First-principles data

Q: What does r²SCAN+rVV10 give for Sn2BiNbO6 (space group R3)?
A: The volume of the conventional unit cell (hexagonal axes) is 525.9 Å³ and the number of atoms in the cell is 30.

Task: estimate the r²SCAN+rVV10 result for AuZn2Bi (space group Cm).
Answer: unit cell volume 3222 Å³, number of atoms in the cell 160 and volume per atom 20.14 Å³

Q: What does SevenNet-0+D3(BJ) (machine-learned potential) give for trigonal ZrP2O6F2 (space group P-3m1)?
A: The cell volume V is 150.3 Å³, the number of formula units Z is 1 and the volume per atom is 13.66 Å³.

Q: What does r2SCAN give for rhombohedral LiSr3SbO6 (space group R-3c)?
A: The unit cell volume (hexagonal axes, 66 atoms) is 929.3 Å³.

Q: What does r2SCAN give for trigonal Sn3Hg2PbS6 (space group P-31m)?
A: The unit cell volume is 292.6 Å³ and the number of atoms in the cell is 12.

Q: What does PET-OMAD-S (machine-learned potential) give for half-Heusler TiPtGe?
A: The cell volume V is 207.2 Å³, the number of atoms in the cell is 12 and the volume per atom is 17.27 Å³.

Task: estimate the PBEsol result for rhombohedral LiTaF6 (space group R-3).
Answer: volume of the conventional unit cell (hexagonal axes) 352.8 Å³, number of atoms in the cell 24 and volume per atom 14.70 Å³

Task: estimate the PET-OMat-S (machine-learned potential) result for orthorhombic Cr4BC (space group Fdd2).
Answer: cell volume V 438.5 Å³, number of atoms in the cell 48 and volume per atom 9.136 Å³

Task: estimate the PBE result for hexagonal ScHf5 (space group P-62m).
Answer: unit-cell volume 135.5 Å³, number of atoms in the cell 6 and volume per atom 22.58 Å³

Task: estimate the vdW-DF-C09 result for zinc-blende InN.
Answer: unit-cell volume (Z = 4) 127.6 Å³

Task: estimate the LDA result for rhombohedral Pb2SeTe (space group R-3m).
Answer: unit-cell volume (hexagonal axes) 356.8 Å³ and number of formula units Z 3

Task: estimate the r2SCAN result for triclinic Ga3As3Te4Se2 (space group P-1).
Answer: cell volume 298.1 Å³ and number of atoms in the cell 12

Q: What does PBE give for hexagonal CdS (space group P63mc)?
A: The unit cell volume is 209.3 Å³ and the number of formula units Z is 4.

Task: estimate the PET-OMat-S (machine-learned potential) result for tetragonal Sb3Al2N5 (space group I-4m2).
Answer: unit cell volume 300.0 Å³, number of formula units Z 2 and volume per atom 15.00 Å³

Q: What does r2SCAN give for monoclinic NaNiUS4 (space group P21/m)?
A: The cell volume V is 290.8 Å³ and the number of formula units Z is 2.

Q: What does r2SCAN give for monoclinic AuPO4 (space group C2/c)?
A: The volume of the unit cell (Z = 4) is 338.2 Å³.